DFT results

When K2InCl5·H2O (space group Pnma, no. 62) is calculated with r2SCAN shifted to the HSE06 gap, the absorption threshold for vertical transitions at α = 1 μm⁻¹ is 5.40 eV, the calculated absorption edge offset above Eg is 0.32 eV, the absorption threshold for vertical transitions at α = 10 μm⁻¹ is 5.97 eV, the absorption coefficient at 589 nm from direct transitions is 0.00 per μm and the ideal solar cell efficiency for a 0.5 μm thick absorber with direct absorption only is 0.0 %.
We ran GGA-PBEsol on SnSe2 (space group I4/mcm, no. 140) and found that its lowest zone-centre optic mode frequency (negative when imaginary) is -59.54 1/cm.
We ran r2SCAN+rVV10 on SnCO3 (space group Pnma, no. 62) and found that its E(VB) − E(VB−1) is 0.00 eV.
When Cu6TiMoSe8 (space group P-42m) (at 300 K) is calculated with r²SCAN, the phonon frequency below which 50% of the heat is carried for a grain size of 100 nm is 46 1/cm and the phonon frequency below which 90% of the heat is carried for a grain size of 100 nm is 79 1/cm.
We ran r²SCAN on TiMn (space group Pm-3m) (remark: the magnetic order is undecided) and found that its net magnetization is 0.5 μ_B/atom.
When ScPb2 (space group P6_222, no. 180) is calculated with HSE, the net magnetization is 0.0 μ_B/atom.
We ran r²SCAN on Cd2OSe (space group I-42d, no. 122) (at 300 K) and found that its median phonon MFP for thermal transport is 49 nm, its median vg of heat-carrying phonons is 1.6 km/s and its median phonon scattering time for heat-carrying modes is 23 ps.
When ScInSnF6 (space group P3m1, no. 156) is calculated with r2SCAN+rVV10, the pressure coefficient of the band gap dE_g/dP is -222 meV/GPa, the calculated dE_g/d ln V is 3.75 eV, the calculated hydrostatic deformation potential of the lowest direct gap (dE/d ln V) is 2.51 eV and the bulk modulus is 16.9 GPa.
When Mg substituting for Ti in B11 TiAg (space group P4/nmm) (1 in 16) is calculated with r2SCAN+SOC (remark: doubtful: it includes the strain energy of another functional's geometry), the substitutional energy is 0.7 eV.
When neutral V_Pd (8-fold site) in Sr2Pd3InSn4 (space group P-4m2, no. 115) (30-atom cell) is calculated with r2SCAN+SOC, the electronic density of states near the Fermi level (within about 0.4 eV) is 0.415 states/eV per atom.
We ran GGA-PBEsol on CoAuCuIn (space group P42/mmc) (remark: not the ground state; doubtful) and found that its electronic density of states near the Fermi level (within about 0.4 eV) is 0.721 states/eV per atom.
When the ZrO2(41-50) surface (space group R-3, no. 148) is calculated with r²SCAN, the specific surface energy is 1.0 J/m^2. Measurements on ZrO2 (monoclinic, P21/c) find a mean surface energy of 3.4 J/m² (surface enthalpy, anhydrous surface, averaged over facets, calorimetry on nanoparticles).
We ran r²SCAN on MgAg6Sn (space group P4/mmm, no. 123) and found that its Ag-4d N(EF) per eV per Ag atom is 0.043, its Sn-5s N(EF) per eV per Sn atom is 0.090 and its Sn-5p N(EF) per eV per Sn atom is 0.61.
When LiBaScSe3 (space group Cmcm, no. 63) is calculated with r²SCAN, the E above hull is 7 meV/atom, the E_coh is 4.55 eV per atom and the density is 4.79 g/cm^3.
We ran r²SCAN on DyRh3B (space group Pm-3m) and found that its C11 is 368 GPa, its C12 is 111 GPa and its C44 is 76.5 GPa.
We ran an optimally tuned hybrid (PBE-based, with a spin-orbit correction) on YCu2ScO4 (space group R-3m, no. 166) and found that its calculated lowest direct band gap minus fundamental band gap from the optimally tuned hybrid is 0.07 eV.
When Zn_Cu in Cu2MgSiSe2S2 (space group Fmm2, no. 42) is calculated with r2SCAN with HSE06 band edges (remark: further charges may be stable), the (+/-) charge transition level above the VBM is 2.20 eV and the (+/-) charge transition level below the CBM is 0.21 eV.
We ran r²SCAN on Pt3Sb2 (space group Ibam) and found that its C11 is 205 GPa, its C12 is 120 GPa, its C13 is 103 GPa, its C22 is 229 GPa, its C23 is 105 GPa and its C33 is 259 GPa.
We ran r²SCAN on NiGaV3Se8 (space group R3m) (at 300 K) and found that its phononic part of the thermal conductivity is 2.7 W/(m K), its isotopically pure κph is 2.7 W/(m K), its phonon thermal conductivity for a grain size of 100 nm is 1.7 W/(m K), its lattice thermal diffusivity αL is 1.5 mm²/s, its isochoric heat capacity per unit volume is 1.87 MJ/(m³ K) and its heat-capacity-weighted phonon–phonon linewidth in per cent of frequency is 2.2.
We ran r²SCAN on Ac2CrTeO8 (space group P-1, no. 2) and found that its electron occupation of the 3d subshell per chromium atom is 4.0, its band center ε_3d − E_VBM of occupied Cr states is -3.11 eV, its electron occupation of the 6d subshell per actinium atom is 1.0, its band center ε_6d − E_VBM of occupied Ac states is -3.46 eV, its electron occupation of the 5f subshell per actinium atom is 0.4 and its band center ε_5f − E_VBM of occupied Ac states is -2.91 eV.
When C4H4MnN8O2 (space group P2_1/c, no. 14) is calculated with r2SCAN+rVV10, the average on-site IFC (Mn) is 144 N/m, the average on-site IFC (C) is 833 N/m, the average on-site IFC (O) is 314 N/m, the average on-site IFC (N) is 712 N/m and the average on-site IFC (H) is 233 N/m.
When Sr3ZnPdO6 (space group R-3c) is calculated with r²SCAN (remark: without LO-TO splitting), the ω_max(Γ) is 610 1/cm.
When Sr2Rh2Sn (space group Fdd2, no. 43) is calculated with r²SCAN, the small-sphere absorption in water over the 400–700 nm range is 20 μm²/μm³ and the small-sphere absorption in water over the 700–1350 nm range is 6.2 μm²/μm³.
We ran HSE on the LiTiSi2O6 clinopyroxene(001) surface (space group C2/c, no. 15) (7.4 Å film) and found that its calculated energy band gap is 2.0 eV.